Simulation summary

With r2SCAN meta-GGA, we obtain for YbCo2Al8 in Pbam (remark: metallic, and in good metals electrons carry most of the heat) a bulk over shear modulus of 1.38, a longitudinal sound speed of 6.61 km/s, a transverse sound speed of 4.02 km/s, a mean sound speed of 4.44 km/s, a Debye temperature of 528 K and a minimum lattice thermal conductivity of 1.3 W/(m K).